Computed values

formula	space group	method	result
ZnInAlS₄	I-4, no. 82	GGA-PBEsol	volume of the unit cell (Z = 2) 309.2 Å³
Li₃TaSe₄	I-42m, no. 121	r2SCAN+rVV10	volume of the unit cell 395.2 Å³; number of atoms in the cell 16; volume per atom 24.70 Å³
LaYN₂	P4/mmm, no. 123	MACE-MPA-0 (machine-learned potential)	volume of the unit cell 67.62 Å³; number of atoms in the cell 4
BeZnSe₂	I-42d, no. 122	DFT-LDA	volume of the unit cell 300.9 Å³; number of formula units Z 4; volume per atom 18.80 Å³
NbOSe	Cmmm, no. 65	GGA-PBEsol	volume of the unit cell (Z = 4) 195.2 Å³
LaCI	C2/m	r²SCAN	volume of the unit cell (12 atoms) 355.4 Å³; volume per atom 29.62 Å³
MnVF₆	R-3, no. 148	PET-OMat-S (machine-learned potential)	volume of the unit cell (hexagonal axes) 356.9 Å³; number of formula units Z 3; volume per atom 14.87 Å³
LaNi₂PO	Cmcm, no. 63	HISS+SOC	volume of the unit cell (Z = 4) 270.7 Å³
LuFe2Al10	Cmcm	r²SCAN	volume of the unit cell 783.6 Å³; number of atoms in the cell 52; volume per atom 15.07 Å³
Na₂Sr₄Be₅Si₅	R3m, no. 160	r2SCAN+rVV10	volume of the unit cell (hexagonal axes, Z = 3) 1009 Å³; volume per atom 21.03 Å³
ordered Al₀.₅Ga₁.₅BP₃	Pm, no. 6	SevenNet-0+D3(BJ) (machine-learned potential)	volume of the unit cell 202.0 Å³; number of atoms in the cell 12
ZrTiZn4	Pmmm	r²SCAN	volume of the unit cell 95.89 Å³; number of formula units Z 1
Ta₂NbC₂Sb	P6₃/mmc, no. 194	r²SCAN	volume of the unit cell 169.3 Å³; number of atoms in the cell 12
Cs₂Ba₄Fe₄Sn₃O₁₇	R32, no. 155	HSE	volume of the unit cell (hexagonal axes) 1523 Å³; number of formula units Z 3
Cs₂FeCdSi₆N₆	Fm-3m, no. 225	DFT-LDA	volume of the unit cell 1677 Å³; number of atoms in the cell 64; volume per atom 26.20 Å³
BaTi₂Nb₂O₆	I4/mmm, no. 139	r²SCAN	volume of the unit cell (44 atoms) 554.4 Å³